When positive charge carriers (holes) in tetragonal MgBaPF [#129] is calculated with r²SCAN + spin-orbit coupling, the Seebeck coefficient at 600 K and a carrier concentration of 1e+18 cm⁻³ is 736 uV/K, the Seebeck coefficient at 600 K and a carrier concentration of 1e+19 cm⁻³ is 538 uV/K, the Seebeck coefficient at 600 K and a carrier concentration of 1e+20 cm⁻³ is 341 uV/K and the Seebeck coefficient at 600 K and a carrier concentration of 1e+21 cm⁻³ is 160 uV/K.

We ran HISS+SOC on tetragonal AlPd2Ta [#123] and found that its lowest optical phonon frequency at Γ (imaginary shown as negative) is 119.0 1/cm.

We ran r²SCAN+rVV10 on K3La2CeS6 [C2/m] and found that its CBM effective mass is 1.20 m₀.

We ran HSE12 on a (010)-oriented film of BiPd4Pt (about 8 Å thick (on the ordered crystal's own axes), with Ni for the outermost Pd) and found that its near-Fermi-level density of states (DOS, window half-width ≈ 0.2 eV) is 0.322 states/eV per atom, its spin polarization near EF is -1.66 % and its largest atomic spin magnetic moment is 0.990 μ_B.

We ran r2SCAN on cubic AuNi4Se8 [#216] and found that its electronic density of states N(EF) with SO coupling is 0.63 per eV per atom.

When the cuprite Cu2O(110)/tetragonal CuInSe2(110) heterojunction is calculated with r²SCAN+rVV10 with HSE06 band edges, the barrier height for holes going from Cu2O to CuInSe2 is -0.255 eV and the barrier height for electrons going from CuInSe2 to Cu2O is 0.955 eV.

We ran r2SCAN on orthorhombic AgCaP [#62] and found that its phonon free energy at 50 K is 30 meV atom⁻¹, its phonon free energy at 100 K is 26 meV atom⁻¹, its phonon free energy at 200 K is 6 meV atom⁻¹, its phonon free energy at 298 K is -25 meV atom⁻¹, its phonon free energy at 600 K is -163 meV atom⁻¹ and its phonon free energy at 1000 K is -405 meV atom⁻¹.

When a neutral O interstitial in MgLa2FeO6 [R-3] (40-atom cell) is calculated with r2SCAN, the near-Fermi-level density of states (DOS, window half-width ≈ 0.4 eV) is 0.115 states/eV per atom, the spin polarization near EF is 58.64 %, the total spin magnetic moment of the cell is 16 μ_B and the largest atomic spin magnetic moment is 3.263 μ_B.